DFT results

| compound | symmetry | case | functional | remark | result |
|---|---|---|---|---|---|
| trigonal AcIO₈Tc₂ | P-3m1, #164 | - | r2SCAN | - | m_h (∥ ab) 23 m₀ |
| rhombohedral O₈Se₂SrTl₂ | R-3m, #166 | hole carriers | r²SCAN with spin–orbit coupling | - | Seebeck coefficient S at T = 300 K and doping concentration 1e+18 cm⁻³ 790 μV/K; Seebeck coefficient S at T = 300 K and doping concentration 1e+19 cm⁻³ 591 μV/K; Seebeck coefficient S at T = 300 K and doping concentration 1e+20 cm⁻³ 393 μV/K; Seebeck coefficient S at T = 300 K and doping concentration 1e+21 cm⁻³ 201 μV/K |
| orthorhombic AlInN₂ | Pna2₁, #33 | - | r2SCAN | - | ε(0) 10.2 |
| tetragonal AsB₂P | I-42d, #122 | calculated at 600 K | r2SCAN | - | wavenumber below which modes carry 50% of the heat in a polycrystal with 100 nm grains 166 1/cm; wavenumber below which modes carry 90% of the heat in a polycrystal with 100 nm grains 289 1/cm |
| orthorhombic GeIr | Pnma, #62 | - | PBEsol | - | bulk elastic modulus 193 GPa |
| Cmcm ZrSi2(010) on Fm-3m Be2C(111) | - | - | r²SCAN+rVV10 | - | shortest nearest-neighbor distance across the interface 2.06 Å; interface dipole 1.20 eV |
| orthorhombic La₂MnN₅Nb | Cmc2₁, #36 | - | r2SCAN | - | atomic volume 13.8 Å3/atom |
| rhombohedral RbSe₂Tb | R-3m, #166 | calculated at 600 K | r²SCAN+rVV10 | - | cubic anharmonic force as a percentage of the harmonic force at classical thermal displacements 30; 4ph percentage of the scattering rate of heat-carrying modes 16; off-diagonal contribution to lattice thermal conductivity in percent 6 |
| orthorhombic BaCaO₆Ti₂ | Amm2, #38 | - | HSE06 | - | calculated E_g (direct) 4.52 eV; calculated E_g (with SOC) 3.73 eV; density 4.80 g/cm³; formation energy ΔE_cp relative to the most competing phases 22 meV per atom |
| usovite (Al₂Ba₂CaF₁₄Mg) | - | - | r2SCAN | - | enthalpy of formation -4.07 eV atom⁻¹ |
| tetragonal CaO₂Y₂ (103) | I4/mmm, #139 | - | PBEsol | - | work function 2.94 eV |
| InSe (0001) [P6₃/mmc]/palmierite-type Sr₃V₂O₈ (0001) heterojunction | - | - | r²SCAN+rVV10 with HSE06 band edges | - | valence band offset of InSe with respect to Sr₃V₂O₈ 0.04 eV; conduction band offset of InSe with respect to Sr₃V₂O₈ -4.07 eV |
| β-trisilicon tetranitride | P6₃/m, #176 | O–O complex (O_N–O_N) | PBE0 | the host may rearrange around O_N–O_N(-2) | (0/−2) defect level above the top of the valence band 4.66 eV |
| MgSeO4 | Cmcm | - | r2SCAN | - | mass-specific isochoric heat capacity at 298 K 0.633 J/(g K) |
| Si₃₆.₃₆O₄₅.₄₅N₁₈.₁₈ glass | - | F in an interstitial position, avg. over sites | r2SCAN | the same calculation in HSE06 failed its lab check in oxides; a learned potential made the glass | (0/−1) defect level above the top of the valence band 0.76 eV |
| tetragonal CuF₆Sr₂ | I4/mmm, #139 | - | HSE06 | - | calculated electronic band gap 3.66 eV |
| Sr3Ce2ThAs6 | C2/m | - | r²SCAN+rVV10 | - | shortest Ce–As bond length 2.94 Å; shortest Th–As bond length 2.98 Å; shortest Sr–As bond length 3.15 Å |
| trigonal Br₇IPa₃ | P3m1, #156 | - | r²SCAN+rVV10 | - | E_hull 76 meV per atom; E_coh per atom 4.40 eV atom⁻¹; density 6.53 g/cm³; formation energy per atom including spin-orbit coupling -1.439 eV atom⁻¹ |
| monoclinic CaGeSe₂ | Pm, #6 | - | r²SCAN and r²SCAN+rVV10 | signs depend on the cell's orientation | ionic part of the EO coefficient r62 -55.6 pm/V; ionic part of the EO coefficient r33 13.8 pm/V; ionic part of the EO coefficient r11 -8.91 pm/V; ionic part of the EO coefficient r21 -0.84 pm/V; ionic part of the EO coefficient r31 4.31 pm/V; ionic part of the EO coefficient r13 -3.11 pm/V |
| orthorhombic yttrium orthochromite (001) | - | O-terminated, with 2 O and Y beneath | r²SCAN+U | - | energy of the lowest unoccupied surface state below the CBM 0.84 eV; azimuthally averaged tensile surface stress 3.9 N/m |
| monoclinic AlInS₆Si₂ | Cm, #8 | +2.4% uniaxial deformation along [100], cell otherwise fixed | r²SCAN+D3(BJ) | - | average nearest-neighbor distance ⟨d_NN⟩ 2.220 Å; shortest In nearest-neighbour distance 2.653 Å; longest In–X distance (X = first-shell neighbor) 3.031 Å |
| orthorhombic CdLi₃Si | Cmcm, #63 | - | r2SCAN | - | average atomic basin volume of lithium from Bader analysis 3.8 Å3; average atomic basin volume of cadmium from Bader analysis 28.4 Å3; average atomic basin volume of silicon from Bader analysis 39.3 Å3 |
| monoclinic IrS₄V₂ | C2/m, #12 | - | r2SCAN | - | shortest V–S bond length 2.35 Å; shortest Ir–S bond length 2.37 Å |
| Ba4TeI4 | C2/m | - | r²SCAN+rVV10 | - | ρλ product along the least favorable axis 93.1 ×10⁻¹⁶ Ω m² |